Computed values

PBEsol, harmonic gives ThAu2Be2 in I4/mmm (element: Au) a DFT-PBEsol per-axis ⟨u²⟩^(1/2) of Au at T = 298 K of 0.099 angstrom.